Simulation summary

Compound, Space group, Functional, Conventional cell volume [Å³], Number of atoms in the cell, Volume per atom [Å³]
Y₃PbGeSi₂, No. 2, PBEsol, 310.8, 14, 22.20